Y3PdGa5 (P-62m); r2SCAN; bare plasma frequency ωpl 2.70 eV; rms band velocity at the Fermi level 4.54 ×10⁵ m/s; resistivity–mean free path product (ρλ) 31.9 ×10⁻¹⁶ Ω m²; lowest Drude plasma frequency 2.51 eV; largest principal value of ωp 3.03 eV; resistivity scaling figure of merit ρλ for the best axis 24.0 ×10⁻¹⁶ Ω m²
La2Ag4Al5 (Fmmm); r2SCAN; bare plasma frequency ωpl 3.16 eV; rms band velocity at the Fermi level 4.79 ×10⁵ m/s; resistivity–mean free path product (ρλ) 25.8 ×10⁻¹⁶ Ω m²; lowest Drude plasma frequency 2.60 eV; largest principal value of ωp 3.43 eV; resistivity scaling figure of merit ρλ for the best axis 21.3 ×10⁻¹⁶ Ω m²
Zr₃Au₄Ge₂ (P-62m); r2SCAN; bare plasma frequency ωpl 2.28 eV; rms band velocity at the Fermi level 2.92 ×10⁵ m/s; resistivity–mean free path product (ρλ) 33.5 ×10⁻¹⁶ Ω m²; lowest Drude plasma frequency 2.08 eV; largest principal value of ωp 2.64 eV; resistivity scaling figure of merit ρλ for the best axis 28.6 ×10⁻¹⁶ Ω m²
Ca₆CuIn₅ (Cmmm); r2SCAN; bare plasma frequency ωpl 5.06 eV; rms band velocity at the Fermi level 7.02 ×10⁵ m/s; resistivity–mean free path product (ρλ) 14.7 ×10⁻¹⁶ Ω m²; lowest Drude plasma frequency 4.52 eV; largest principal value of ωp 5.31 eV; resistivity scaling figure of merit ρλ for the best axis 13.5 ×10⁻¹⁶ Ω m²
Zr₃NiPt₂Zn₃ (P-62m); r2SCAN; bare plasma frequency ωpl 3.66 eV; rms band velocity at the Fermi level 3.80 ×10⁵ m/s; resistivity–mean free path product (ρλ) 15.1 ×10⁻¹⁶ Ω m²; lowest Drude plasma frequency 2.90 eV; largest principal value of ωp 4.84 eV; resistivity scaling figure of merit ρλ for the best axis 9.84 ×10⁻¹⁶ Ω m²
Y2HfN3 (I4/mmm); r2SCAN; bare plasma frequency ωpl 5.38 eV; rms band velocity at the Fermi level 9.21 ×10⁵ m/s; resistivity–mean free path product (ρλ) 15.8 ×10⁻¹⁶ Ω m²; lowest Drude plasma frequency 5.14 eV; largest principal value of ωp 5.51 eV; resistivity scaling figure of merit ρλ for the best axis 15.0 ×10⁻¹⁶ Ω m²
La₃MgIn₁₂ (P4/mmm); r2SCAN; bare plasma frequency ωpl 4.57 eV; rms band velocity at the Fermi level 7.20 ×10⁵ m/s; resistivity–mean free path product (ρλ) 18.5 ×10⁻¹⁶ Ω m²; lowest Drude plasma frequency 3.44 eV; largest principal value of ωp 5.04 eV; resistivity scaling figure of merit ρλ for the best axis 15.9 ×10⁻¹⁶ Ω m²
ScIr6Si4 (P-6m2); r2SCAN; bare plasma frequency ωpl 2.62 eV; rms band velocity at the Fermi level 3.64 ×10⁵ m/s; resistivity–mean free path product (ρλ) 29.6 ×10⁻¹⁶ Ω m²; lowest Drude plasma frequency 2.31 eV; largest principal value of ωp 3.16 eV; resistivity scaling figure of merit ρλ for the best axis 23.0 ×10⁻¹⁶ Ω m²
Mn₃FeSe₆ (R3); r2SCAN; bare plasma frequency ωpl 2.15 eV; rms band velocity at the Fermi level 3.30 ×10⁵ m/s; resistivity–mean free path product (ρλ) 37.4 ×10⁻¹⁶ Ω m²; lowest Drude plasma frequency 1.97 eV; largest principal value of ωp 2.45 eV; resistivity scaling figure of merit ρλ for the best axis 29.6 ×10⁻¹⁶ Ω m²
Hf₄Rh₂In₅ (P2/m); r2SCAN; bare plasma frequency ωpl 3.43 eV; rms band velocity at the Fermi level 4.96 ×10⁵ m/s; resistivity–mean free path product (ρλ) 22.4 ×10⁻¹⁶ Ω m²; lowest Drude plasma frequency 2.15 eV; largest principal value of ωp 4.47 eV; resistivity scaling figure of merit ρλ for the best axis 13.7 ×10⁻¹⁶ Ω m²
Zr₄PdAu (Cmmm); r2SCAN; bare plasma frequency ωpl 3.68 eV; rms band velocity at the Fermi level 4.41 ×10⁵ m/s; resistivity–mean free path product (ρλ) 19.5 ×10⁻¹⁶ Ω m²; lowest Drude plasma frequency 3.42 eV; largest principal value of ωp 3.81 eV; resistivity scaling figure of merit ρλ for the best axis 18.0 ×10⁻¹⁶ Ω m²
Ba₄MnTa₃O₁₂ (Im-3m); r²SCAN+U; bare plasma frequency ωpl 1.95 eV; rms band velocity at the Fermi level 3.53 ×10⁵ m/s; resistivity–mean free path product (ρλ) 46.6 ×10⁻¹⁶ Ω m²; current spin polarisation P -100 %
Mo₂IrPt (Pmm2); r2SCAN; bare plasma frequency ωpl 5.76 eV; rms band velocity at the Fermi level 6.14 ×10⁵ m/s; resistivity–mean free path product (ρλ) 9.28 ×10⁻¹⁶ Ω m²; lowest Drude plasma frequency 4.62 eV; largest principal value of ωp 6.66 eV; resistivity scaling figure of merit ρλ for the best axis 7.02 ×10⁻¹⁶ Ω m²
MgIn₄Ga₄ (I4/mmm); r2SCAN; bare plasma frequency ωpl 8.14 eV; rms band velocity at the Fermi level 11.7 ×10⁵ m/s; resistivity–mean free path product (ρλ) 9.32 ×10⁻¹⁶ Ω m²; lowest Drude plasma frequency 8.05 eV; largest principal value of ωp 8.31 eV; resistivity scaling figure of merit ρλ for the best axis 8.78 ×10⁻¹⁶ Ω m²
Hf₃Pd₄P₃ (Pnma); r2SCAN; bare plasma frequency ωpl 1.88 eV; rms band velocity at the Fermi level 2.24 ×10⁵ m/s; resistivity–mean free path product (ρλ) 34.1 ×10⁻¹⁶ Ω m²; lowest Drude plasma frequency 1.61 eV; largest principal value of ωp 2.03 eV; resistivity scaling figure of merit ρλ for the best axis 28.1 ×10⁻¹⁶ Ω m²
Mg₄IrPtSn₂ (P-6m2); r2SCAN; bare plasma frequency ωpl 4.53 eV; rms band velocity at the Fermi level 9.77 ×10⁵ m/s; resistivity–mean free path product (ρλ) 24.3 ×10⁻¹⁶ Ω m²; lowest Drude plasma frequency 1.05 eV; largest principal value of ωp 5.49 eV; resistivity scaling figure of merit ρλ for the best axis 16.7 ×10⁻¹⁶ Ω m²